DFT results

1. Sc3Fe8Al [No. 156]: r²SCAN with spin-orbit coupling in second variation μ_orb of the most magnetic atom (r2SCAN) 0.040 μ_B